When Cu6InZn6 (Immm, no. 71) is calculated with DFT (r2SCAN), the 400–700 nm absorption cross section per volume of a sphere in water in the small-particle limit is 9.4 μm²/μm³ and the 700–1350 nm absorption cross section per volume of a sphere in water in the small-particle limit is 2.0 μm²/μm³.

We ran DFT (r2SCAN) on Fe4IrW (F-43m, no. 216) and found that its 400–700 nm absorption cross section per volume of a sphere in water in the small-particle limit is 10 μm²/μm³ and its 700–1350 nm absorption cross section per volume of a sphere in water in the small-particle limit is 3.5 μm²/μm³.

When AuPt3Sn4Y2 (P-4m2, no. 115) is calculated with DFT (r2SCAN), the 400–700 nm absorption cross section per volume of a sphere in water in the small-particle limit is 18 μm²/μm³ and the 700–1350 nm absorption cross section per volume of a sphere in water in the small-particle limit is 7.4 μm²/μm³.

We ran DFT (r2SCAN) on BaInRhZn2 (P4/mmm, no. 123) and found that its 400–700 nm absorption cross section per volume of a sphere in water in the small-particle limit is 13 μm²/μm³ and its 700–1350 nm absorption cross section per volume of a sphere in water in the small-particle limit is 6.8 μm²/μm³.

We ran DFT (r2SCAN) on Er3Ir3Ga8 (Immm) and found that its 400–700 nm absorption cross section per volume of a sphere in water in the small-particle limit is 12 μm²/μm³ and its 700–1350 nm absorption cross section per volume of a sphere in water in the small-particle limit is 5.7 μm²/μm³.

We ran DFT (r2SCAN) on Cu2Au2Bi (P4/mbm) and found that its 400–700 nm absorption cross section per volume of a sphere in water in the small-particle limit is 14 μm²/μm³ and its 700–1350 nm absorption cross section per volume of a sphere in water in the small-particle limit is 3.8 μm²/μm³.

We ran DFT (r2SCAN) on YAl2Ge (P4/mmm) and found that its 400–700 nm absorption cross section per volume of a sphere in water in the small-particle limit is 11 μm²/μm³ and its 700–1350 nm absorption cross section per volume of a sphere in water in the small-particle limit is 3.7 μm²/μm³.

We ran DFT (r2SCAN) on CaIn5PdPt (Imm2, no. 44) and found that its 400–700 nm absorption cross section per volume of a sphere in water in the small-particle limit is 17 μm²/μm³ and its 700–1350 nm absorption cross section per volume of a sphere in water in the small-particle limit is 3.7 μm²/μm³.